Simulation summary

Calculations on tetragonal ScMoN3 (P4mm) with GGA-PBE yield a unit-cell volume (Z = 1) of 67.27 Å³ and a volume per atom of 13.45 Å³.

With PBEsol+D3(BJ), we obtain for rhombohedral LaH2I (R-3m) a cell volume V (hexagonal axes, 24 atoms) of 457.9 Å³.

Calculations on monoclinic Ga3AlPSb3 (Cm) with MACE-MPA-0 (machine-learned potential) yield a unit-cell volume of 436.7 Å³, a number of formula units Z of 2 and a volume per atom of 27.29 Å³.

Calculations on Cu3PS4 (I-42m) with r²SCAN yield a conventional cell volume of 274.6 Å³ and a number of atoms in the cell of 16.

Calculations on orthorhombic YRhWO6 (Pna21) with r²SCAN yield a unit cell volume (Z = 4) of 422.3 Å³ and a volume per atom of 11.73 Å³.

Calculations on orthorhombic Ru3PtPdNi (Pmm2) with GGA-PBE yield a cell volume of 83.35 Å³, a number of formula units Z of 1 and a volume per atom of 13.89 Å³.

With MACE-MPA-0 (machine-learned potential), we obtain for orthorhombic Pb3SrO4 (Cmmm) a cell volume of 292.0 Å³ and a number of formula units Z of 2.

With r²SCAN, we obtain for tetragonal Sc4GeTe3 (I4/mmm) a cell volume V of 392.2 Å³, a number of atoms in the cell of 16 and a volume per atom of 24.51 Å³.

Calculations on monoclinic KNa2TlBr4 (P2/m) with HSE yield a unit cell volume (Z = 1) of 257.0 Å³.

With r²SCAN, we obtain for DyAlB4 (P6/mmm) a cell volume of 60.36 Å³, a number of atoms in the cell of 6 and a volume per atom of 10.06 Å³.

With PET-MAD-S 1.6 (machine-learned potential), we obtain for tetragonal ScTlTe2 (I4/mcm) a unit-cell volume of 550.6 Å³ and a number of formula units Z of 4.

With r²SCAN, we obtain for cubic Mg2Co (Fm-3m) a volume of the conventional unit cell (12 atoms) of 253.7 Å³ and a volume per atom of 21.14 Å³.

Calculations on tetragonal RbAlSiO4 (I-4) with r²SCAN yield a cell volume of 229.2 Å³, a number of formula units Z of 2 and a volume per atom of 16.37 Å³.

With GGA-PBE, we obtain for rhombohedral BaSc2SnO6 (R32) a cell volume V (hexagonal axes, 30 atoms) of 418.1 Å³ and a volume per atom of 13.94 Å³.

With GGA-PBEsol, we obtain for monoclinic KAlSi2O6 (P21) a volume of the unit cell of 300.8 Å³ and a number of formula units Z of 2.

With rev-vdW-DF2, we obtain for orthorhombic HgS (Cmcm) a unit-cell volume of 178.8 Å³ and a number of atoms in the cell of 8.